Simulation summary

Task: estimate the DFT (r2SCAN) result for orthorhombic Li5NbP3 [No. 44] (remark: the magnetic order is undecided).
Answer: magnetization M 0.11 μB/atom

Task: estimate the DFT (r2SCAN) result for tetragonal GaMoSbO6 [No. 102].
Answer: magnetization M 0.00 μB/atom

Task: estimate the HSE12 result for a thin film exposing the (11-20) face of Pt2NiAg (~8 Å thick, outermost Ag replaced by Zn) (remark: doubtful: the cells may be in different spin or electronic states, so their differences needn't come from the stated change).
Answer: magnetization M 0.46 μB/atom

Task: estimate the DFT (r2SCAN) result for Heusler ThAu2In.
Answer: magnetization M 0.00 μB/atom

Task: estimate the r2SCAN+rVV10 result for Mo3Bi [P2/m].
Answer: magnetization M 0.00 μB/atom

Q: What does DFT (r2SCAN) give for Ba4Ti7TaAs8O4 [Pmmm] (remark: the magnetic order is undecided)?
A: The magnetization M is 0.02 μB/atom.

Task: estimate the rSCAN result for tetragonal Mn2AlZn [No. 123].
Answer: magnetization M 1.73 μB/atom

Q: What does r2SCAN+rVV10 give for KRhGa2 [P4/nmm]?
A: The magnetization M is 0.00 μB/atom.